{"compound": "aphthitalite (K3NaS2O8)", "system": "(10-10)-oriented surface, terminated by a half-occupied layer of KNa over 2 O, from the bulk band edges", "method": "DFT-r2SCAN", "surface ionization energy [eV]": 5.34}
{"compound": "Al3Ni12Co", "space_group": "P4/mmm, tetragonal", "method": "DFT-r2SCAN", "formation energy [eV/atom]": -0.32}
{"compound": "OsCs2P2", "space_group": "Ibam, orthorhombic", "method": "r2SCAN+rVV10", "permittivity at 633 nm (ε1)": 7.1, "permittivity at 633 nm (ε2)": 1.8}
{"compound": "MnCdO3", "space_group": "R-3c, rhombohedral", "method": "r2SCAN+U", "formation energy [eV/atom]": -1.61}
{"compound": "PaIn2KCl8", "space_group": "P2/m, monoclinic", "method": "r2SCAN+rVV10", "distance to the next valence band [eV]": 0.20}
{"compound": "K2Te", "space_group": "Fm-3m", "method": "r2SCAN+rVV10", "elastic constant (C11) [GPa]": 24.6, "elastic constant (C12) [GPa]": 10.4, "elastic constant (C44) [GPa]": 6.9}
{"compound": "La6IrO12", "space_group": "R-3", "system": "+3% biaxial strain in the (0001) plane", "method": "DFT-r2SCAN", "remark": "doubtful: two programs disagree under PBEsol", "median energy of the optical transitions [eV]": 6.816}
{"compound": "Ti2HfSc3P6", "space_group": "C2/m, monoclinic", "method": "DFT-HSE06", "volume [Å³/atom]": 17.2}
{"compound": "ZnCuRhSr", "space_group": "R3m, rhombohedral", "method": "DFT-r2SCAN", "colour CIELAB (L*)": 78, "colour CIELAB (a*)": -2, "colour CIELAB (b*)": 3, "colour CIELAB (C*)": 4}
{"compound": "rhombohedral graphite (C)", "space_group": "R-3m, rhombohedral", "system": "+2.4% [1-100] uniaxial strain, lateral dimensions fixed", "method": "GFN1-xTB (tight binding)", "energy relative to the unstrained cell [meV/atom]": 17.18, "uniaxial stress, positive in tension [GPa]": 26.22}
{"compound": "In5As4Sb", "space_group": "Imm2", "method": "DFT-r2SCAN", "formation energy [eV/atom]": -0.35}
{"compound": "B31 NiSi", "system": "+1% uniaxial deformation along [100]", "method": "DFT-PBEsol", "lowest optical phonon at the zone centre (negative if imaginary) [cm⁻¹]": 159.4}
{"compound": "Pr2PbGe2S8", "space_group": "Cc, monoclinic", "method": "DFT-r2SCAN", "density [g/cm³]": 4.57, "energy above competing phases [meV/atom]": -9, "experiment": "Pr2PbGe2S8 (trigonal, R-3c): density = 4.721 g/cm³ (calculated from X-ray cell)"}
{"compound": "MoCs2F5", "space_group": "P4/mmm, tetragonal", "system": "ε_biax = -1.5% in the (001) plane", "method": "DFT-PBEsol", "remark": "not the ground state", "theoretical band gap [eV]": 0.98}
{"compound": "Ti3N2S", "space_group": "P6_3/mmc, hexagonal", "method": "DFT-r2SCAN", "bulk modulus [GPa]": 225}
{"compound": "AgCaAs", "space_group": "P6_3/mmc, hexagonal", "method": "DFT-r2SCAN", "mean Bader basin volume (Ca) [Å³]": 14.2, "mean Bader basin volume (Ag) [Å³]": 23.1, "mean Bader basin volume (As) [Å³]": 29.8}
{"compound": "ZrTiBi4", "space_group": "I422", "method": "r2SCAN+rVV10", "plasma frequency [eV]": 2.09, "rms Fermi velocity [×10⁵ m/s]": 3.81, "resistivity times mean free path [×10⁻¹⁶ Ω m²]": 45.1, "lowest plasma frequency [eV]": 1.79, "highest plasma frequency [eV]": 2.60, "resistivity times mean free path along best axis [×10⁻¹⁶ Ω m²]": 29.6}
{"compound": "TiCu3Se4", "space_group": "P-43m, cubic", "method": "DFT-r2SCAN", "colour CIELAB (L*)": 58, "colour CIELAB (a*)": -3, "colour CIELAB (b*)": -9, "colour CIELAB (C*)": 9}
{"compound": "CoRa2F6", "space_group": "I4/mmm, tetragonal", "method": "r2SCAN+U", "mean Bader basin volume (Ra) [Å³]": 26.3, "mean Bader basin volume (Co) [Å³]": 9.0, "mean Bader basin volume (F) [Å³]": 13.8}
{"compound": "Pt3Ir in contact with a-ZrO2", "method": "DFT-r2SCAN", "remark": "a learned potential made the glass", "work function of the parted electrode [eV]": 5.33, "unrelaxed work of separation [J/m²]": 1.57}
{"compound": "zinc blende BeO", "system": "holes", "method": "r2SCAN with spin–orbit coupling", "highest power factor over relaxation time (300 K) [×10¹⁰ W/(m K² s)]": 30, "highest power factor over relaxation time (600 K) [×10¹⁰ W/(m K² s)]": 72, "highest power factor over relaxation time (900 K) [×10¹⁰ W/(m K² s)]": 110}
{"compound": "BiMgY2", "space_group": "P4/mmm, tetragonal", "method": "r2SCAN+rVV10", "states at Fermi level with spin-orbit coupling [per eV per atom]": 0.15}
{"compound": "Fe2LaAsN", "space_group": "Cmcm, orthorhombic", "system": "As and Fe on each other's sites, charge: 0", "method": "DFT-r2SCAN", "energy to exchange two nearby atoms [eV]": 3.54}
{"compound": "CuRbTe", "space_group": "P-6m2, hexagonal", "method": "DFT-r2SCAN", "density [g/cm³]": 4.937, "mean distance to the nearest neighbour [Å]": 2.961, "lattice constant a [Å]": 4.461, "lattice constant c [Å]": 5.399, "mean distance from the Rb site to its 12 nearest neighbours [Å]": 3.731}